* Hf2ZrCoCu2Al3 (Amm2): r2SCAN Hf 5d projected DOS at the Fermi level (states/eV per Hf atom) 0.96, Zr 4d projected DOS at the Fermi level (states/eV per Zr atom) 0.93, Co 3d projected DOS at the Fermi level (states/eV per Co atom) 0.90, Cu 3d projected DOS at the Fermi level (states/eV per Cu atom) 0.18, Al 3p projected DOS at the Fermi level (states/eV per Al atom) 0.36
* LaGe (Cmcm): r2SCAN La 5d projected DOS at the Fermi level (states/eV per La atom) 0.70, La 4f projected DOS at the Fermi level (states/eV per La atom) 0.085, Ge 4s projected DOS at the Fermi level (states/eV per Ge atom) 0.029, Ge 4p projected DOS at the Fermi level (states/eV per Ge atom) 0.22
* BaLaTe2 (P6_3/mmc): r2SCAN+rVV10 Ba 5d projected DOS at the Fermi level (states/eV per Ba atom) 0.62, La 5d projected DOS at the Fermi level (states/eV per La atom) 1.08, La 4f projected DOS at the Fermi level (states/eV per La atom) 0.18, Te 5s projected DOS at the Fermi level (states/eV per Te atom) 0.005, Te 5p projected DOS at the Fermi level (states/eV per Te atom) 0.066
* Sc6Pd5Pt (Immm): r2SCAN Sc 3d projected DOS at the Fermi level (states/eV per Sc atom) 0.62, Pd 4d projected DOS at the Fermi level (states/eV per Pd atom) 0.19, Pt 5d projected DOS at the Fermi level (states/eV per Pt atom) 0.19
* Mg3Ag3Au2 (Pmmm): r2SCAN Ag 4d projected DOS at the Fermi level (states/eV per Ag atom) 0.032, Au 5d projected DOS at the Fermi level (states/eV per Au atom) 0.047
* Ti3TaAl2C2 (P3m1): r2SCAN Ti 3d projected DOS at the Fermi level (states/eV per Ti atom) 0.57, Ta 5d projected DOS at the Fermi level (states/eV per Ta atom) 0.51, Al 3p projected DOS at the Fermi level (states/eV per Al atom) 0.13, C 2p projected DOS at the Fermi level (states/eV per C atom) 0.028
* CaCuAs2 (Cmcm): r2SCAN Ca 3d projected DOS at the Fermi level (states/eV per Ca atom) 0.13, Cu 3d projected DOS at the Fermi level (states/eV per Cu atom) 0.13, As 4s projected DOS at the Fermi level (states/eV per As atom) 0.032, As 4p projected DOS at the Fermi level (states/eV per As atom) 0.35
* Zr3Ni2Si4 (C2/m): r2SCAN Zr 4d projected DOS at the Fermi level (states/eV per Zr atom) 0.66, Ni 3d projected DOS at the Fermi level (states/eV per Ni atom) 0.31, Si 3p projected DOS at the Fermi level (states/eV per Si atom) 0.097
* Sc4In3Al (P4/mmm): r2SCAN Sc 3d projected DOS at the Fermi level (states/eV per Sc atom) 0.80, In 5s projected DOS at the Fermi level (states/eV per In atom) 0.018, In 5p projected DOS at the Fermi level (states/eV per In atom) 0.19, Al 3p projected DOS at the Fermi level (states/eV per Al atom) 0.16
* Ta3Rh2Ir (P4/mmm): r2SCAN Ta 5d projected DOS at the Fermi level (states/eV per Ta atom) 0.87, Rh 4d projected DOS at the Fermi level (states/eV per Rh atom) 0.38, Ir 5d projected DOS at the Fermi level (states/eV per Ir atom) 0.35
* La3IrSb (Pnma): r2SCAN+rVV10 La 5d projected DOS at the Fermi level (states/eV per La atom) 0.62, La 4f projected DOS at the Fermi level (states/eV per La atom) 0.056, Ir 5d projected DOS at the Fermi level (states/eV per Ir atom) 0.14, Sb 5s projected DOS at the Fermi level (states/eV per Sb atom) 0.011, Sb 5p projected DOS at the Fermi level (states/eV per Sb atom) 0.094
* Sc2Pt4Ga3 (C2/m): r2SCAN Sc 3d projected DOS at the Fermi level (states/eV per Sc atom) 0.34, Pt 5d projected DOS at the Fermi level (states/eV per Pt atom) 0.13, Ga 4s projected DOS at the Fermi level (states/eV per Ga atom) 0.037, Ga 4p projected DOS at the Fermi level (states/eV per Ga atom) 0.23
* Ce3SiN5 (I4/mcm): r2SCAN Ce 5d projected DOS at the Fermi level (states/eV per Ce atom) 0.054, Ce 4f projected DOS at the Fermi level (states/eV per Ce atom) 1.24, Si 3p projected DOS at the Fermi level (states/eV per Si atom) 0.004, N 2p projected DOS at the Fermi level (states/eV per N atom) 0.007
* Rb2MnMoN4 (C2): r2SCAN Mn 3d projected DOS at the Fermi level (states/eV per Mn atom) 0.37, Mo 4d projected DOS at the Fermi level (states/eV per Mo atom) 0.15, N 2p projected DOS at the Fermi level (states/eV per N atom) 0.086
* Y8CuTe4Se3 (R-3m): r2SCAN+rVV10 Y 4d projected DOS at the Fermi level (states/eV per Y atom) 0.86, Cu 3d projected DOS at the Fermi level (states/eV per Cu atom) 0.099, Te 5s projected DOS at the Fermi level (states/eV per Te atom) 0.004, Te 5p projected DOS at the Fermi level (states/eV per Te atom) 0.14, Se 4p projected DOS at the Fermi level (states/eV per Se atom) 0.060
* Ni2RhGa (P4/mmm): r2SCAN Ni 3d projected DOS at the Fermi level (states/eV per Ni atom) 0.75, Rh 4d projected DOS at the Fermi level (states/eV per Rh atom) 0.73, Ga 4s projected DOS at the Fermi level (states/eV per Ga atom) 0.13, Ga 4p projected DOS at the Fermi level (states/eV per Ga atom) 0.13
* TiRuRhPt (Pmmm): r2SCAN Ti 3d projected DOS at the Fermi level (states/eV per Ti atom) 0.57, Ru 4d projected DOS at the Fermi level (states/eV per Ru atom) 1.30, Rh 4d projected DOS at the Fermi level (states/eV per Rh atom) 0.59, Pt 5d projected DOS at the Fermi level (states/eV per Pt atom) 0.32
* BaAuGa2Ge (I-4m2): r2SCAN Ba 5d projected DOS at the Fermi level (states/eV per Ba atom) 0.45, Au 5d projected DOS at the Fermi level (states/eV per Au atom) 0.080, Ga 4s projected DOS at the Fermi level (states/eV per Ga atom) 0.036, Ga 4p projected DOS at the Fermi level (states/eV per Ga atom) 0.34, Ge 4s projected DOS at the Fermi level (states/eV per Ge atom) 0.037, Ge 4p projected DOS at the Fermi level (states/eV per Ge atom) 0.22
* Hf4NiGe (I422): r2SCAN Hf 5d projected DOS at the Fermi level (states/eV per Hf atom) 1.38, Ni 3d projected DOS at the Fermi level (states/eV per Ni atom) 0.71, Ge 4s projected DOS at the Fermi level (states/eV per Ge atom) 0.010, Ge 4p projected DOS at the Fermi level (states/eV per Ge atom) 0.28
* Ca2Pt3CuSn4 (P-4m2): r2SCAN Ca 3d projected DOS at the Fermi level (states/eV per Ca atom) 0.36, Pt 5d projected DOS at the Fermi level (states/eV per Pt atom) 0.25, Cu 3d projected DOS at the Fermi level (states/eV per Cu atom) 0.12, Sn 5s projected DOS at the Fermi level (states/eV per Sn atom) 0.041, Sn 5p projected DOS at the Fermi level (states/eV per Sn atom) 0.46
* YSc2Te4 (C2/m): r2SCAN+rVV10 Y 4d projected DOS at the Fermi level (states/eV per Y atom) 0.90, Sc 3d projected DOS at the Fermi level (states/eV per Sc atom) 1.11, Te 5s projected DOS at the Fermi level (states/eV per Te atom) 0.003, Te 5p projected DOS at the Fermi level (states/eV per Te atom) 0.063
* Nb2Co2Zn (P4/mbm): r2SCAN Nb 4d projected DOS at the Fermi level (states/eV per Nb atom) 0.41, Co 3d projected DOS at the Fermi level (states/eV per Co atom) 0.39, Zn 3d projected DOS at the Fermi level (states/eV per Zn atom) 0.009
* RhPd2Pt8 (C2/m): r2SCAN Rh 4d projected DOS at the Fermi level (states/eV per Rh atom) 1.77, Pd 4d projected DOS at the Fermi level (states/eV per Pd atom) 1.19, Pt 5d projected DOS at the Fermi level (states/eV per Pt atom) 1.29
* Sr2Au3Ga2 (Cmcm): r2SCAN Sr 4d projected DOS at the Fermi level (states/eV per Sr atom) 0.41, Au 5d projected DOS at the Fermi level (states/eV per Au atom) 0.057, Ga 4s projected DOS at the Fermi level (states/eV per Ga atom) 0.059, Ga 4p projected DOS at the Fermi level (states/eV per Ga atom) 0.43
* Zr4Ni (C2/m): r2SCAN Zr 4d projected DOS at the Fermi level (states/eV per Zr atom) 0.98, Ni 3d projected DOS at the Fermi level (states/eV per Ni atom) 0.63
* CrRhO4 (I4_1md): r2SCAN+U Cr 3d projected DOS at the Fermi level (states/eV per Cr atom) 0.21, Rh 4d projected DOS at the Fermi level (states/eV per Rh atom) 0.25, O 2p projected DOS at the Fermi level (states/eV per O atom) 0.11
* Ba2RhCuSb2 (P-6m2): r2SCAN+rVV10 Ba 5d projected DOS at the Fermi level (states/eV per Ba atom) 0.38, Rh 4d projected DOS at the Fermi level (states/eV per Rh atom) 1.63, Cu 3d projected DOS at the Fermi level (states/eV per Cu atom) 0.12, Sb 5s projected DOS at the Fermi level (states/eV per Sb atom) 0.017, Sb 5p projected DOS at the Fermi level (states/eV per Sb atom) 0.74
* Ca2Co12Si7 (P-6): r2SCAN Ca 3d projected DOS at the Fermi level (states/eV per Ca atom) 0.16, Co 3d projected DOS at the Fermi level (states/eV per Co atom) 0.50, Si 3p projected DOS at the Fermi level (states/eV per Si atom) 0.15
* Sc8AsP3Te3 (R-3m): r2SCAN Sc 3d projected DOS at the Fermi level (states/eV per Sc atom) 0.81, As 4s projected DOS at the Fermi level (states/eV per As atom) 0.003, As 4p projected DOS at the Fermi level (states/eV per As atom) 0.031, P 3p projected DOS at the Fermi level (states/eV per P atom) 0.050, Te 5s projected DOS at the Fermi level (states/eV per Te atom) 0.003, Te 5p projected DOS at the Fermi level (states/eV per Te atom) 0.080
* Rh6Sn3B2Bi2 (P-62m): r2SCAN Rh 4d projected DOS at the Fermi level (states/eV per Rh atom) 0.48, Sn 5s projected DOS at the Fermi level (states/eV per Sn atom) 0.064, Sn 5p projected DOS at the Fermi level (states/eV per Sn atom) 0.25, B 2p projected DOS at the Fermi level (states/eV per B atom) 0.12, Bi 6s projected DOS at the Fermi level (states/eV per Bi atom) 0.078, Bi 6p projected DOS at the Fermi level (states/eV per Bi atom) 0.35
* Hf2Bi (C2/m): r2SCAN Hf 5d projected DOS at the Fermi level (states/eV per Hf atom) 0.51, Bi 6s projected DOS at the Fermi level (states/eV per Bi atom) 0.023, Bi 6p projected DOS at the Fermi level (states/eV per Bi atom) 0.073
* Y3AuAl3Sn2 (P-62m): r2SCAN Y 4d projected DOS at the Fermi level (states/eV per Y atom) 0.70, Au 5d projected DOS at the Fermi level (states/eV per Au atom) 0.17, Al 3p projected DOS at the Fermi level (states/eV per Al atom) 0.24, Sn 5s projected DOS at the Fermi level (states/eV per Sn atom) 0.027, Sn 5p projected DOS at the Fermi level (states/eV per Sn atom) 0.24